DFT results

trigonal barium tetragermanate in P321, No. 150 was studied in DD-RSH-CAM with spin-orbit coupling, where its theoretical DD-RSH-CAM minimum direct gap minus fundamental gap equals 0.00 eV. Within DD-RSH-CAM with spin-orbit coupling, ferroelectric lithium niobate is found to have a theoretical DD-RSH-CAM minimum direct gap minus fundamental gap of 0.10 eV. Within DD-RSH-CAM with spin-orbit coupling, orthorhombic magnesium metagermanate in C222$_1$, No. 20 is found to have a theoretical DD-RSH-CAM minimum direct gap minus fundamental gap of 0.03 eV.